DFT results

Within r2SCAN+rVV10, KNbO2S (P4mm) is found to have a shear modulus of elasticity of 35.9 GPa and a Young's modulus of 92.3 GPa.
ZnIn2Br4 (P21) was studied in r2SCAN+rVV10, where its shear modulus of elasticity equals 5 GPa and its Young's modulus equals 15 GPa.
Within r2SCAN meta-GGA, SmRu2Si2 (I4/mmm) is found to have a shear modulus of elasticity of 88 GPa and a Young's modulus of 221 GPa.
Within r2SCAN meta-GGA, SnF3 (Fm-3m) is found to have a shear modulus of elasticity of 15 GPa and a Young's modulus of 42 GPa.
GaAlB2O6 (C2/c) was studied in r2SCAN meta-GGA, where its shear modulus of elasticity equals 165.1 GPa and its Young's modulus equals 407 GPa.
LiAg2AuTe2 (I4122) was studied in r2SCAN+rVV10, where its shear modulus of elasticity equals 14.1 GPa and its Young's modulus equals 38.1 GPa.
Y2RhIn8 (P4/mmm) was studied in r2SCAN meta-GGA, where its shear modulus of elasticity equals 33.7 GPa and its Young's modulus equals 87 GPa.
antiperovskite Sr3BiN was studied in r2SCAN+rVV10, where its shear modulus of elasticity equals 41.6 GPa and its Young's modulus equals 97.4 GPa.
Within GGA-PBE, DyAuGa (Pnma) is found to have a shear modulus of elasticity of 46.3 GPa and a Young's modulus of 119 GPa.
Zr6CuPb (Fm-3m) was studied in r2SCAN meta-GGA, where its shear modulus of elasticity equals 50.3 GPa and its Young's modulus equals 129 GPa.
antiperovskite Eu3PbO was studied in r2SCAN+rVV10, where its shear modulus of elasticity equals 40.7 GPa and its Young's modulus equals 99 GPa.
HgCdS2 (R3m) was studied in r2SCAN+rVV10, where its shear modulus of elasticity equals 15 GPa and its Young's modulus equals 40 GPa.